Computed values

AlNaGeSe4 (I-4, #82) by HSEsol → unit-cell volume 367.5 Å³, number of formula units Z 2, volume per atom 26.25 Å³
ZrP (Fm-3m) by DFT (LDA) → unit-cell volume (Z = 4) 140.5 Å³